First-principles data

formula	space group	functional	remark	result
Pb4CdTe5	I4/m	GFN1-xTB (tight binding)	-	cell volume 600.0 Å³; number of formula units Z 2
As2S2Se	Immm	GGA-PBEsol	-	cell volume (10 atoms) 212.3 Å³
Sb3NS3	P63/m, No. 176	r2SCAN+rVV10	-	cell volume (14 atoms) 348.7 Å³; volume per atom 24.91 Å³
Zr3Sn	Pm-3m	LDA	-	cell volume 83.75 Å³; number of formula units Z 1; volume per atom 20.94 Å³
RbNaAl2C4N8	P21212, No. 18	r²SCAN	-	cell volume 769.3 Å³; number of formula units Z 4; volume per atom 12.02 Å³
Zn2GeSe4	I-42m, No. 121	r2SCAN+rVV10	-	cell volume (14 atoms) 335.7 Å³
AlFe2Er	P63/mmc, No. 194	r²SCAN	-	cell volume 385.4 Å³; number of atoms in the cell 24
Zn3Cd3S2Se4	P3m1, No. 156	Stillinger-Weber (force field)	-	cell volume 289.9 Å³; number of formula units Z 1; volume per atom 24.16 Å³
Rh2CdLi3	Cmmm	GGA-PBEsol	-	cell volume 170.7 Å³; number of formula units Z 2; volume per atom 14.22 Å³
Y4CoSi2	Cm	r²SCAN	-	cell volume (Z = 4) 657.7 Å³
VTiO4	Pnc2, No. 30	r²SCAN	-	cell volume (Z = 2) 119.0 Å³
ZnMn3C	Pm-3m, No. 221	LDA	doubtful	cell volume (Z = 1) 51.89 Å³